- Zn₄RbP₃ (P4/mmm): AMSET without the carriers' screening of phonons (r2SCAN's bands fitted to HSE06's, with spin-orbit coupling) relative contribution of polar optical phonons to electron scattering in the pure crystal at 900 K 89 %, ratio of the maximum n-type power factor along the best axis to the worst-axis power factor at the same carrier concentration (AMSET, 900 K) 71.5, AMSET power factor at 900 K and optimal electron doping along the most favourable axis 8.4 μW/(cm K²), σ (AMSET, n_e = 10¹⁹ cm⁻³, T = 900 K) 34 S/cm, electron drift mobility μ computed using AMSET at a carrier density of 10¹⁹ cm⁻³ and 900 K 21 cm²/Vs